Calculated properties

Compound & Symmetry & Theory & Result \\
\hline
orthorhombic In₂Ag₉Ca₃ & Immm & DFT (r2SCAN) & electric field gradient (EFG) Vzz at indium nuclei 6.64 ×10²¹ V/m²; ηQ(In) 0.85; magnitude of the In quadrupole coupling constant 124 MHz; highest NQR transition frequency for In 19.4 MHz \\
tetragonal TcCs₂OBr₅ & I4mm & r2SCAN+rVV10 & electric field gradient (EFG) Vzz at cesium nuclei 5.96 ×10²¹ V/m²; ηQ(Cs) 0.01; magnitude of the Cs quadrupole coupling constant 0.495 MHz; highest NQR transition frequency for Cs 0.106 MHz; electric field gradient (EFG) Vzz at technetium nuclei 21.1 ×10²¹ V/m²; ηQ(Tc) 0.00 \\
C3H5KN2O5 & Pnnm & r2SCAN+rVV10 & electric field gradient (EFG) Vzz at potassium nuclei -1.66 ×10²¹ V/m²; ηQ(K) 0.66; magnitude of the K quadrupole coupling constant 2.43 MHz; highest NQR transition frequency for K 1.30 MHz \\
monoclinic ScBaF₅ & C2/c & DFT (r2SCAN) & electric field gradient (EFG) Vzz at barium nuclei -4.05 ×10²¹ V/m²; ηQ(Ba) 0.03; magnitude of the Ba quadrupole coupling constant 23.1 MHz; highest NQR transition frequency for Ba 11.6 MHz; electric field gradient (EFG) Vzz at scandium nuclei 3.91 ×10²¹ V/m²; ηQ(Sc) 0.92 \\
monoclinic PdCuLiF₆ & Pc & r2SCAN+U & electric field gradient (EFG) Vzz at lithium nuclei 0.122 ×10²¹ V/m²; ηQ(Li) 0.60; magnitude of the Li quadrupole coupling constant 0.118 MHz; highest NQR transition frequency for Li 0.062 MHz; electric field gradient (EFG) Vzz at copper nuclei -24.4 ×10²¹ V/m²; ηQ(Cu) 0.20 \\
monoclinic Cu₂Ba₂P₂Te₂O₁₃ & C2/c & r2SCAN+U & electric field gradient (EFG) Vzz at barium nuclei -8.87 ×10²¹ V/m²; ηQ(Ba) 0.36; magnitude of the Ba quadrupole coupling constant 50.6 MHz; highest NQR transition frequency for Ba 25.8 MHz; electric field gradient (EFG) Vzz at phosphorus nuclei -2.13 ×10²¹ V/m²; ηQ(P) 0.24 \\
tetragonal Ir₂ScY & P4/mmm & DFT (r2SCAN) & electric field gradient (EFG) Vzz at yttrium nuclei -4.34 ×10²¹ V/m²; ηQ(Y) 0.00; electric field gradient (EFG) Vzz at scandium nuclei -0.55 ×10²¹ V/m²; ηQ(Sc) 0.00; magnitude of the Sc quadrupole coupling constant 2.93 MHz; highest NQR transition frequency for Sc 0.628 MHz \\
CaRuSn & P4/nmm & DFT (r2SCAN) & electric field gradient (EFG) Vzz at calcium nuclei -0.99 ×10²¹ V/m²; ηQ(Ca) 0.00; magnitude of the Ca quadrupole coupling constant 0.974 MHz; highest NQR transition frequency for Ca 0.209 MHz; electric field gradient (EFG) Vzz at ruthenium nuclei 5.71 ×10²¹ V/m²; ηQ(Ru) 0.00 \\
tetragonal Ga₅ZnTi₄ & P4/m & DFT (r2SCAN) & electric field gradient (EFG) Vzz at titanium nuclei 2.52 ×10²¹ V/m²; ηQ(Ti) 0.88; magnitude of the Ti quadrupole coupling constant 15.0 MHz; highest NQR transition frequency for Ti 2.95 MHz; electric field gradient (EFG) Vzz at zinc nuclei -5.20 ×10²¹ V/m²; ηQ(Zn) 0.00 \\
YPd5Ga & P4/mmm & DFT (r2SCAN) & electric field gradient (EFG) Vzz at yttrium nuclei -1.06 ×10²¹ V/m²; ηQ(Y) 0.00; electric field gradient (EFG) Vzz at gallium nuclei -1.25 ×10²¹ V/m²; ηQ(Ga) 0.00; magnitude of the Ga quadrupole coupling constant 5.17 MHz; highest NQR transition frequency for Ga 2.59 MHz \\
tetragonal Ir₂MgB₂ & I4/mmm & DFT (r2SCAN) & electric field gradient (EFG) Vzz at magnesium nuclei -2.43 ×10²¹ V/m²; ηQ(Mg) 0.00; magnitude of the Mg quadrupole coupling constant 11.7 MHz; highest NQR transition frequency for Mg 3.51 MHz; electric field gradient (EFG) Vzz at boron nuclei -0.74 ×10²¹ V/m²; ηQ(B) 0.00 \\
rhombohedral RaTl₂S₂ & R3̄m & r2SCAN+rVV10 & electric field gradient (EFG) Vzz at thallium nuclei -3.97 ×10²¹ V/m²; ηQ(Tl) 0.00; electric field gradient (EFG) Vzz at radium nuclei -7.21 ×10²¹ V/m²; ηQ(Ra) 0.00; electric field gradient (EFG) Vzz at sulfur nuclei -1.60 ×10²¹ V/m²; ηQ(S) 0.00 \\
tetragonal ZnAg₄Mg₃ & I4/mmm & DFT (r2SCAN) & electric field gradient (EFG) Vzz at silver nuclei -1.45 ×10²¹ V/m²; ηQ(Ag) 0.76; electric field gradient (EFG) Vzz at zinc nuclei 0.36 ×10²¹ V/m²; ηQ(Zn) 0.00; magnitude of the Zn quadrupole coupling constant 1.07 MHz; highest NQR transition frequency for Zn 0.321 MHz \\
MoRh5Pt6 & Immm & DFT (r2SCAN) & electric field gradient (EFG) Vzz at molybdenum nuclei -0.85 ×10²¹ V/m²; magnitude of the Mo quadrupole coupling constant 0.454 MHz; highest NQR transition frequency for Mo 0.136 MHz \\
rhombohedral Sc₂CSb & R3̄m & DFT (r2SCAN) & electric field gradient (EFG) Vzz at antimony nuclei -34.3 ×10²¹ V/m²; ηQ(Sb) 0.00; magnitude of the Sb quadrupole coupling constant 450 MHz; highest NQR transition frequency for Sb 135 MHz \\
LuBr3 & C2/m & r2SCAN+rVV10 & electric field gradient (EFG) Vzz at lutetium nuclei 0.66 ×10²¹ V/m²; ηQ(Lu) 0.32; magnitude of the Lu quadrupole coupling constant 55.4 MHz; highest NQR transition frequency for Lu 11.7 MHz \\
tetragonal ZnMgSi₂P₄ & I4̄ & DFT (r2SCAN) & electric field gradient (EFG) Vzz at magnesium nuclei 0.74 ×10²¹ V/m²; ηQ(Mg) 0.00; magnitude of the Mg quadrupole coupling constant 3.57 MHz; highest NQR transition frequency for Mg 1.07 MHz; electric field gradient (EFG) Vzz at zinc nuclei 2.49 ×10²¹ V/m²; ηQ(Zn) 0.00 \\
rhombohedral Ga₂HgSrCl₈ & R3̄ & r2SCAN+rVV10 & electric field gradient (EFG) Vzz at strontium nuclei 0.00 ×10²¹ V/m²; electric field gradient (EFG) Vzz at gallium nuclei -6.21 ×10²¹ V/m²; ηQ(Ga) 0.00; magnitude of the Ga quadrupole coupling constant 25.7 MHz; highest NQR transition frequency for Ga 12.8 MHz \\
trigonal Sn₂Pd₄Mg₃ & P3̄m1 & DFT (r2SCAN) & electric field gradient (EFG) Vzz at tin nuclei 2.50 ×10²¹ V/m²; ηQ(Sn) 0.00 \\
orthorhombic Sn₃La₇C₂ & Cmmm & DFT (r2SCAN) & electric field gradient (EFG) Vzz at carbon nuclei -0.44 ×10²¹ V/m²; ηQ(C) 0.05 \\
tetragonal In₅CuPu & P4/mmm & DFT (r2SCAN) & electric field gradient (EFG) Vzz at copper nuclei -0.86 ×10²¹ V/m²; ηQ(Cu) 0.00; magnitude of the Cu quadrupole coupling constant 4.58 MHz; highest NQR transition frequency for Cu 2.29 MHz \\
monoclinic SnIn₂Pd₈ & C2/m & DFT (r2SCAN) & electric field gradient (EFG) Vzz at indium nuclei -4.79 ×10²¹ V/m²; ηQ(In) 0.77; magnitude of the In quadrupole coupling constant 89.4 MHz; highest NQR transition frequency for In 14.2 MHz; electric field gradient (EFG) Vzz at tin nuclei -7.36 ×10²¹ V/m²; ηQ(Sn) 0.35 \\
hexagonal Al₆PdSi₂ & P6̄2m & DFT (r2SCAN) & electric field gradient (EFG) Vzz at palladium nuclei 3.96 ×10²¹ V/m²; ηQ(Pd) 0.00; magnitude of the Pd quadrupole coupling constant 63.2 MHz; highest NQR transition frequency for Pd 19.0 MHz; electric field gradient (EFG) Vzz at silicon nuclei 1.18 ×10²¹ V/m²; ηQ(Si) 0.00 \\
tetragonal AlGa₁₀ZnHf₄ & P4mm & DFT (r2SCAN) & electric field gradient (EFG) Vzz at zinc nuclei 5.11 ×10²¹ V/m²; ηQ(Zn) 0.00; magnitude of the Zn quadrupole coupling constant 15.1 MHz; highest NQR transition frequency for Zn 4.52 MHz; electric field gradient (EFG) Vzz at aluminum nuclei 3.52 ×10²¹ V/m²; ηQ(Al) 0.00 \\
monoclinic Ta₁₂O₃₃P & C2 & DFT (r2SCAN) & electric field gradient (EFG) Vzz at phosphorus nuclei 2.00 ×10²¹ V/m²; ηQ(P) 0.28 \\
Y2CoZnC & P4/mmm & DFT (r2SCAN) & electric field gradient (EFG) Vzz at yttrium nuclei -14.7 ×10²¹ V/m²; ηQ(Y) 0.35; electric field gradient (EFG) Vzz at cobalt nuclei -8.44 ×10²¹ V/m²; ηQ(Co) 0.00; magnitude of the Co quadrupole coupling constant 85.7 MHz; highest NQR transition frequency for Co 18.4 MHz \\
orthorhombic WVHf & Imma & DFT (r2SCAN) & electric field gradient (EFG) Vzz at hafnium nuclei -2.63 ×10²¹ V/m²; ηQ(Hf) 0.77; magnitude of the Hf quadrupole coupling constant 214 MHz; highest NQR transition frequency for Hf 43.0 MHz; electric field gradient (EFG) Vzz at vanadium nuclei -1.71 ×10²¹ V/m²; ηQ(V) 0.15 \\
orthorhombic MoBa₃N₄ & Pbca & DFT (r2SCAN) & electric field gradient (EFG) Vzz at molybdenum nuclei -3.71 ×10²¹ V/m²; ηQ(Mo) 0.66; magnitude of the Mo quadrupole coupling constant 1.97 MHz; highest NQR transition frequency for Mo 0.552 MHz \\
tetragonal ZnPd₉Nb₂ & P4/mmm & DFT (r2SCAN) & electric field gradient (EFG) Vzz at niobium nuclei 1.39 ×10²¹ V/m²; ηQ(Nb) 0.00; magnitude of the Nb quadrupole coupling constant 10.8 MHz; highest NQR transition frequency for Nb 1.80 MHz; electric field gradient (EFG) Vzz at zinc nuclei 0.59 ×10²¹ V/m²; ηQ(Zn) 0.00 \\
Mn3Co2RhAs3 & Amm2 & DFT (r2SCAN) & electric field gradient (EFG) Vzz at cobalt nuclei 0.58 ×10²¹ V/m²; ηQ(Co) 0.66; magnitude of the Co quadrupole coupling constant 5.91 MHz; highest NQR transition frequency for Co 1.21 MHz; electric field gradient (EFG) Vzz at rhodium nuclei 1.46 ×10²¹ V/m²; ηQ(Rh) 0.34 \\
orthorhombic Ag₂Rb₃Cl₅ & Immm & r2SCAN+rVV10 & electric field gradient (EFG) Vzz at silver nuclei 5.48 ×10²¹ V/m²; ηQ(Ag) 0.93 \\
orthorhombic PdMgCa & Pnma & DFT (r2SCAN) & electric field gradient (EFG) Vzz at calcium nuclei 1.38 ×10²¹ V/m²; ηQ(Ca) 0.01; magnitude of the Ca quadrupole coupling constant 1.36 MHz; highest NQR transition frequency for Ca 0.292 MHz; electric field gradient (EFG) Vzz at magnesium nuclei -0.32 ×10²¹ V/m²; ηQ(Mg) 0.03 \\